[r2SCAN meta-GGA] hexagonal intermetallic Ni7CoIn4 (space group No. 187): unit cell volume (Z = 1) = 165.1 Å³